Computed values

Calculations on chlorine on an interstitial interface site of a TiSi(111) film on Si(001) (1.12 × 10¹⁴ atoms per square centimeter) with HSE06 hybrid DFT (remark: another sort of site lies lower; a lone dopant may differ; an idealized interface; the same calculation in r2SCAN failed its lab check) yield a partition energy in TiSi relative to Si of 1.85 eV and an n-SBH shift relative to the undoped interface of -0.02 eV.